Simulation summary

PBEsol gives O₃Ti [P6₃/mmc] a unit cell volume (8 atoms) of 110.3 Å³. SG4 gives N₂OTaY [Ima2] a cell volume (Z = 4) of 244.2 Å³ and a volume per atom of 12.21 Å³. r²SCAN gives Nb4W2Co8CuAg [Fmmm] a unit cell volume (64 atoms) of 836.9 Å³ and a volume per atom of 13.08 Å³. optB86b-vdW predicts that AlCuNi [Imm2] has a cell volume V of 71.73 Å³ and a number of atoms in the cell of 6. HSE06+D3(BJ) predicts that AlS₆ScZn₃ [R3m] has a unit cell volume (hexagonal axes, Z = 3) of 646.8 Å³. LDA predicts that hcp Ru [P63/mmc] has a cell volume V (2 atoms) of 26.16 Å³. PET-OMat-S+D3(BJ) (machine-learned potential) predicts that Na2BaSrAs2 [P-4m2] has a unit-cell volume (6 atoms) of 192.6 Å³. r2SCAN+rVV10 gives P2S7 [P21/c] a unit cell volume of 882.7 Å³, a number of formula units Z of 4 and a volume per atom of 24.52 Å³. HSE06 predicts that Ba₄GeSiTe₈ [Pm] has a cell volume of 537.5 Å³, a number of formula units Z of 1 and a volume per atom of 38.40 Å³. r2SCAN+rVV10 gives Tl2Hg3S4 [C2/c] a unit cell volume (36 atoms) of 916.2 Å³ and a volume per atom of 25.45 Å³. r2SCAN+rVV10 gives AuCl₈Hg₂Rb [P1̄] a unit-cell volume (12 atoms) of 354.6 Å³ and a volume per atom of 29.55 Å³. r2SCAN+rVV10 predicts that Cd₂HgSSe₂ [Cmc2₁] has a volume of the conventional unit cell of 658.3 Å³ and a number of atoms in the cell of 24.